Simulation summary

| Crystal | Space group | Method | Result |
|---|---|---|---|
| LiTaO2 | P-6m2 | DFT (PBEsol) | cell volume (Z = 4) 159.7 Å³; volume per atom 9.982 Å³ |
| wurtzite aluminum antimonide | - | r²SCAN+rVV10 | cell volume 116.7 Å³; number of atoms in the cell 4 |
| tetragonal lithium cobalt hydride (Li₄CoH₄) | I4/m, no. 87 | r²SCAN+rVV10 | cell volume 146.2 Å³; number of formula units Z 2 |
| tetragonal Au-Mn compound Au₂Mn | I4/mmm, no. 139 | OFR2 | cell volume (Z = 2) 97.08 Å³; volume per atom 16.18 Å³ |
| cubic Zr-Co-Ni-Sn compound ZrCoNiSn | F4̄3m, no. 216 | MACE-MPA-0 (machine-learned potential) | cell volume (Z = 4) 248.2 Å³; volume per atom 15.52 Å³ |
| orthorhombic Pt-Pb compound PtPb₄ | Ccce, no. 68 | DFT-LDA | cell volume 522.2 Å³; number of atoms in the cell 20; volume per atom 26.11 Å³ |
| orthorhombic Al₂B₃As₃Sb₂ | Imm2, no. 44 | DFT (PBEsol) | cell volume (20 atoms) 377.2 Å³ |
| orthorhombic Co-Pt-Pd compound CoPtPd₂ | Pmmm, no. 47 | EAM (force field) | cell volume (4 atoms) 55.48 Å³ |
| IrPdGe | P4/nmm | PET-OMAD-S (machine-learned potential) | cell volume (6 atoms) 92.25 Å³ |
| tetragonal Ti-Pd-In compound TiPd₂In | P4/mmm, no. 123 | MACE-MPA-0 (machine-learned potential) | cell volume 68.87 Å³; number of atoms in the cell 4 |
| cubic titanium gold oxide (Ti₃AuO) | Pm3̄m, no. 221 | r2SCAN meta-GGA | cell volume (5 atoms) 69.60 Å³ |
| trigonal Pt-Au compound Pt₃Au₂ | P3̄m1, no. 164 | HSE06 hybrid DFT | cell volume 80.35 Å³; number of formula units Z 1 |